First-principles data

crystal; space group; functional; result; experimental value
copper(I) iodide; F-43m, #216; dielectric-dependent hybrid r2SCAN; calculated band gap with spin-orbit coupling 2.96 eV; CuI (sphalerite, F-43m): band gap 2.95 eV (298 K, direct)
PbCdBr₂I₂; C2/m, #12; r2SCAN+D3(BJ); calculated smallest direct gap 3.274 eV; -